First-principles data

When LiAu3ZrTe4 (space group P-43m) is calculated with r²SCAN+SOC, the SO split-off energy is 0.056 eV, the hole-band spin splitting is 43 meV and the spin splitting of the conduction band is 0.00 meV.

We ran r²SCAN+SOC on tetragonal Ca4Sb2S (space group I4/mmm, #139) and found that its SO split-off energy is 0.53 eV, its hole-band spin splitting is 0.00 meV, its valence-band spin-splitting coefficient α is 0.00 eV Å, its spin splitting of the conduction band is 0.00 meV and its spin-splitting coefficient α_CB is 0.00 eV Å.

We ran r²SCAN+SOC on Cs3Y2ScSe6 (space group C2/m) and found that its SO split-off energy is 0.41 eV, its hole-band spin splitting is 0.00 meV, its valence-band spin-splitting coefficient α is 0.00 eV Å, its spin splitting of the conduction band is 0.00 meV and its spin-splitting coefficient α_CB is 0.00 eV Å.

When chalcopyrite copper aluminum selenide is calculated with r²SCAN+SOC, the SO split-off energy is 0.096 eV, the hole-band spin splitting is 5 meV, the valence-band spin-splitting coefficient α is 0.14 eV Å and the spin splitting of the conduction band is 0.00 meV.